Compound; Symmetry; Functional; Result
Cu2O(SO4); C2/m; B3LYP; "volume of the conventional unit cell (32 atoms) 401.9 Å³; volume per atom 12.56 Å³"
Co₄MnAlGa₂; P4/mmm; SevenNet-0 (machine-learned potential); volume of the conventional unit cell (8 atoms) 94.65 Å³